Task: estimate the r2SCAN0 result for YBiOS<sub>2</sub> (Ima2) (remark: doubtful: it includes the strain energy of another functional's geometry).
Answer: energy of mixing from Bi2OS2 and Y2OS2 in the Ibam structure -3.083 meV/atom